According to hybrid DFT (HSE06), a random alloy of In3.833Sc2.167WO12 (R-3, rhombohedral) has a calculated bandgap energy of 4.35 eV.
At the hybrid DFT (HSE06) level, Li4PbGeO6 (C2, monoclinic) shows a calculated bandgap energy of 3.83 eV.